Computed values

monoclinic LiBePdBr5 (#12) was studied in hybrid DFT (HSE06), where its theoretical bandgap energy equals 1.93 eV.
Within DD-RSH-CAM with spin-orbit coupling, cubic Ra2LuSbO6 (#225) is found to have a theoretical bandgap energy of 6.49 eV.
Within hybrid DFT (HSE06), orthorhombic ordered K0.5Li0.5Br (#36) is found to have a theoretical bandgap energy of 5.70 eV.
The (11-20) surface of In2PSb (R3m) (8.8 Å film) was studied in DFT-PBE, where its theoretical bandgap energy equals 0.95 eV.
monoclinic MgF2·5H2O (#15) was studied in DD-r²SCANH, where its theoretical bandgap energy equals 10.86 eV.
Within HSE06@PBE, B3N2As (I-4m2) is found to have a theoretical bandgap energy of 1.53 eV.
Within DD-r²SCANH with spin-orbit coupling, tetragonal ordered Hf0.75Ti0.25O2 (#121) is found to have a theoretical bandgap energy of 5.81 eV.
antifluorite K2Se (at 2 GPa) was studied in LDA+SOC, where its theoretical bandgap energy equals 2.06 eV.
Within DFT-PBEsol, orthorhombic CaAgCd (#62) is found to have a theoretical bandgap energy of 0.00 eV.
Within DFT (LDA), monoclinic InGa4AlN6 (#8) is found to have a theoretical bandgap energy of 1.83 eV.
rhombohedral ordered Mg0.5Zn0.5Te (11-20) (#160) (8.8 Å film) was studied in HSE06@PBE, where its theoretical bandgap energy equals 2.91 eV.
3C-SiC (#216) (+1.5% uniaxial strain along [111]) was studied in DFT (r2SCAN), where its theoretical bandgap energy equals 1.70 eV. In the lab, unstrained SiC (β, sphalerite, F-43m) shows a band gap of 2.3 eV (298 K).
rhombohedral Y2Fe3Co14 (#166) was studied in DFT (r2SCAN), where its theoretical bandgap energy equals 0.00 eV.
La2O2Te (I4/mmm) (+1.5% biaxial strain in the (001) plane) was studied in HSE06@PBE, where its theoretical bandgap energy equals 3.02 eV.
Within hybrid DFT (HSE06), tetragonal BaFe2As2 (#139) is found to have a theoretical bandgap energy of 0.34 eV. When BaFe2As2 (phase not stated) is measured, the band gap is 0 eV (a metal, no gap).
Within hybrid DFT (HSE06), orthorhombic RbGaCl4 (#62) is found to have a theoretical bandgap energy of 6.06 eV.